DFT results

Q: What does PBEsol give for hexagonal niobium diboride?
A: The rise of pressure for each kelvin at fixed volume and 300 K by PBEsol is 5.03 MPa/K.

Q: What does PBEsol give for KLiMg2H6 in No. 162?
A: The rise of pressure for each kelvin at fixed volume and 300 K by PBEsol is 1.29 MPa/K.

Task: estimate the PBEsol result for marcasite-type ruthenium diphosphide.
Answer: rise of pressure for each kelvin at fixed volume and 300 K by PBEsol 2.90 MPa/K and absolute value of the mean linear thermal expansion at 300 K by PBEsol 4.8 10⁻⁶/K

Q: What does PBEsol give for LaVTcB6 in No. 44?
A: The rise of pressure for each kelvin at fixed volume and 300 K by PBEsol is 4.12 MPa/K.